1. Al2Au5Ag5 (C2/m): r2SCAN states at Fermi level with spin-orbit coupling 0.27 per eV per atom
2. Ra2NiPaO6 (Fm-3m): r2SCAN+U states at Fermi level with spin-orbit coupling 0.19 per eV per atom
3. InPtRhSc (I-4m2): r2SCAN states at Fermi level with spin-orbit coupling 0.26 per eV per atom
4. PtNiP (P2_1/m): r2SCAN states at Fermi level with spin-orbit coupling 0.43 per eV per atom, cohesive energy with spin-orbit coupling 4.79 eV/atom
5. Ga5Ta6 (P6_3/mmc): r2SCAN states at Fermi level with spin-orbit coupling 0.48 per eV per atom
6. HgAgY2 (Fm-3m): r2SCAN states at Fermi level with spin-orbit coupling 0.79 per eV per atom
7. TaFeSi (P21/m): r2SCAN states at Fermi level with spin-orbit coupling 0.51 per eV per atom, cohesive energy with spin-orbit coupling 6.10 eV/atom
8. AuPtPd2Ba6 (R3): r2SCAN states at Fermi level with spin-orbit coupling 0.63 per eV per atom
9. PtTa2Se7 (C2/m): r2SCAN+rVV10 states at Fermi level with spin-orbit coupling 0.11 per eV per atom
10. SnInAg (Ima2): r2SCAN states at Fermi level with spin-orbit coupling 0.40 per eV per atom
11. Cs2TlZn3F12 (R-3m): r2SCAN states at Fermi level with spin-orbit coupling 0.21 per eV per atom
12. VTa2Se6 (C2/m): r2SCAN+rVV10 states at Fermi level with spin-orbit coupling 0.20 per eV per atom
13. HfZrC (P3m1): r2SCAN states at Fermi level with spin-orbit coupling 0.55 per eV per atom, cohesive energy with spin-orbit coupling 7.12 eV/atom
14. ZnAu2Y (Fm-3m): r2SCAN states at Fermi level with spin-orbit coupling 0.42 per eV per atom
15. AgIrSc2 (Fm-3m): r2SCAN states at Fermi level with spin-orbit coupling 0.45 per eV per atom
16. SnAu5Ca2 (I4mm): r2SCAN states at Fermi level with spin-orbit coupling 0.39 per eV per atom
17. AuAgZrMg (F-43m): r2SCAN states at Fermi level with spin-orbit coupling 0.43 per eV per atom
18. Ti3CrIr2 (P4/mmm): r2SCAN states at Fermi level with spin-orbit coupling 0.55 per eV per atom, cohesive energy with spin-orbit coupling 5.70 eV/atom
19. Na2PbOsO6 (C2/m): r2SCAN states at Fermi level with spin-orbit coupling 0.006 per eV per atom
20. Rh5Ir4 (I4/mmm): r2SCAN states at Fermi level with spin-orbit coupling 0.93 per eV per atom, cohesive energy with spin-orbit coupling 5.79 eV/atom
21. Al3IrNi2Sc3 (P-62m): r2SCAN states at Fermi level with spin-orbit coupling 0.78 per eV per atom, cohesive energy with spin-orbit coupling 4.98 eV/atom
22. Sr2Zn5Sn (Cmcm): r2SCAN states at Fermi level with spin-orbit coupling 0.61 per eV per atom
23. InPd14Hf (P4/mmm): r2SCAN states at Fermi level with spin-orbit coupling 0.83 per eV per atom
24. PdNi3TiZrHfAs4 (Pm): r2SCAN states at Fermi level with spin-orbit coupling 0.14 per eV per atom
25. In5Bi (Cmmm): r2SCAN states at Fermi level with spin-orbit coupling 0.43 per eV per atom
26. TiNp2Tl2Se6 (C2/m): r2SCAN+rVV10 states at Fermi level with spin-orbit coupling 0.14 per eV per atom
27. SnGa4Zn3Ca2 (P-4m2): r2SCAN states at Fermi level with spin-orbit coupling 0.19 per eV per atom
28. Y3Ir3Si2 (Pnma): r2SCAN states at Fermi level with spin-orbit coupling 0.51 per eV per atom, cohesive energy with spin-orbit coupling 6.18 eV/atom
29. Pt3HfY2Si4 (P-4m2): r2SCAN states at Fermi level with spin-orbit coupling 0.33 per eV per atom, cohesive energy with spin-orbit coupling 5.90 eV/atom
30. U2SbN2 (I4/mmm): r2SCAN states at Fermi level with spin-orbit coupling 0.67 per eV per atom
31. W2V3Ti (P-3m1): r2SCAN states at Fermi level with spin-orbit coupling 0.54 per eV per atom, cohesive energy with spin-orbit coupling 5.61 eV/atom
32. Am8Sb3O8 (C2/m): r2SCAN states at Fermi level with spin-orbit coupling 0.85 per eV per atom